Simulation summary

1. BaGaPt₂Si [P4/nmm]: r2SCAN E_above_hull 100 meV atom⁻¹, cohesive energy 5.06 eV per atom, electronic density of states at the Fermi level N(EF) 0.64 per eV per atom, unrenormalised electronic heat capacity coefficient 7.55 mJ/(mol K²), theoretical density 10.25 g/cc, E_form (SOC) -0.856 eV per atom
2. Pt₂Sr [Fd3̄m]: r2SCAN+rVV10, harmonic highest phonon frequency from r2SCAN with van der Waals corrections 197 1/cm, S_vib(298 K, r2SCAN+vdW) 125.1 J/(mol K), most negative phonon frequency with r2SCAN+rVV10 (imaginary shown as negative, 0 if no mode is imaginary) 0 1/cm, one-dimensional root-mean-square displacement of platinum at 0 K from dispersion-corrected r2SCAN 0.0309 angstrom, Pt-sublattice mean force constant at the r2SCAN level 151 N/m, 1D u_rms(Pt) at 298 K (r2SCAN) 0.078 angstrom
3. Ag₇O₄₀V₁₆ [Cm]: r2SCAN+U E_above_hull 1 meV atom⁻¹, electronic density of states at the Fermi level N(EF) 0.06 per eV per atom, unrenormalised electronic heat capacity coefficient 8.2 mJ/(mol K²), theoretical density 4.79 g/cc
4. Al₂CuRh₃ [P4/mmm]: PBEsol+DMFT electronic heat capacity coefficient 7.458 mJ/(mol K²)